Crystal	Symmetry	Theory	E_form [eV/atom]
hexagonal ZrPtGa	P6_3/mmc, #194	r2SCAN+SOC	-1.0